Calculations on Ta₂C(101̄0) on rhombohedral Ga₂O₃(101̄1) with r2SCAN+rVV10 (remark: this method failed a lab check: work of separation) yield a work of separation W_sep of 3.59 J m⁻².
Calculations on intermetallic Sc₃NiPd₂ [P4/mmm] with DFT (r2SCAN) yield a bulk modulus B of 119 GPa.
With DFT (r2SCAN), we obtain for cesium telluride (Cs₃Te₂₂) [I4/m] a bulk modulus B of 16 GPa.
With DFT-LDA, we obtain for C₂N₄O₄S₃ [C2/c] a calculated electronic band gap of 1.65 eV.